Computed values

r²SCAN+rVV10 predicts that In(101) [I4/mmm]/TlInS2(0001) [P63/mmc] has a minimum distance across the interface d_min of 3.18 angstrom and an interface dipole Δ of 0.26 eV. r²SCAN+rVV10 predicts that I4/mmm TiGa3(101) on P4/nmm LaOF(101) has a minimum distance across the interface d_min of 1.85 angstrom and an interface dipole Δ of 1.36 eV. r²SCAN+rVV10 predicts that YMg(100) [Pm-3m]/ScAl3N4(010) [Cm] [wurtzite (11-20)] has a minimum distance across the interface d_min of 2.15 angstrom and an interface dipole Δ of 0.16 eV. r²SCAN+rVV10 predicts that Cu(100) [Fm-3m]/HfZrO4(001) [P-1] [baddeleyite (001)] has a minimum distance across the interface d_min of 2.02 angstrom and an interface dipole Δ of 0.29 eV. r²SCAN+rVV10 predicts that TaO2(100) [P42/mnm]/Bi2Te3(0001) [R-3m] has a minimum distance across the interface d_min of 3.29 angstrom. r²SCAN+rVV10 gives WN(0001) [P-6m2]/Ag2BaS2(0001) [P-3m1], coincidence cell 2 a minimum distance across the interface d_min of 2.44 angstrom and an interface dipole Δ of 1.43 eV. r²SCAN+rVV10 gives MgGeP2(001) [I-42d]/CdS(100) [F-43m] a minimum distance across the interface d_min of 2.35 angstrom. r²SCAN+rVV10 predicts that SiO2(101) [P41212]/GaN(11-20) [P63mc], coincidence cell 2 has a minimum distance across the interface d_min of 1.75 angstrom. r²SCAN+rVV10 predicts that Fm-3m PaN(100) on Fdd2 Ag2O3(010) has a minimum distance across the interface d_min of 1.97 angstrom and an interface dipole Δ of -3.67 eV. r²SCAN+rVV10 predicts that Pnma TiSi(210) on F-43m BeS(110) has a minimum distance across the interface d_min of 2.36 angstrom and an interface dipole Δ of -0.265 eV. r²SCAN+rVV10 predicts that NbP(001) [I41md]/Pd3Sn(110) [Pm-3m] has a minimum distance across the interface d_min of 2.46 angstrom. r²SCAN+rVV10 predicts that ZrSi2(001) [Cmcm]/CuScO2(10-10) [P63/mmc] has a minimum distance across the interface d_min of 1.74 angstrom and an interface dipole Δ of 1.07 eV. r²SCAN+rVV10 gives R-3m KTbS2(10-14) on Fd-3m ZnGa2O4(100) a minimum distance across the interface d_min of 2.15 angstrom. r²SCAN+rVV10 predicts that Cmcm ZrSi2(021) on C2/c Y2SiO5(11-1) has a minimum distance across the interface d_min of 1.72 angstrom and an interface dipole Δ of 2.38 eV. r²SCAN+rVV10 gives Au(111) [Fm-3m]/GaAsO4(0001) [P3121], coincidence cell 3 a minimum distance across the interface d_min of 2.23 angstrom and an interface dipole Δ of -0.870 eV. r²SCAN+rVV10 gives Au(100) [Fm-3m]/SnO(001) [P4/nmm] a minimum distance across the interface d_min of 2.58 angstrom and an interface dipole Δ of 1.23 eV.